DFT results

crystal & symmetry & functional & me* [m₀] \\
\hline
rhombohedral GaAlSb2 (gallium aluminum antimonide) & R3m, No. 160 & optB88-vdW & 0.03 \\